Calculated properties

Compound; Space group; Functional; Colour CIELAB (L*); Colour CIELAB (a*); Colour CIELAB (b*); Colour CIELAB (C*)
HfPtGa₅; P4/mmm; r2SCAN; 81; 4; 2; 4
Ba₂Au₄ZnGa₃; P4̄m2; r2SCAN; 85; 0.00; 1; 1
Y₃Ge₂; P4/mbm; r2SCAN; 74; -3; 1; 3
Y₂CoZn; P4/mmm; r2SCAN; 71; 3; 2; 3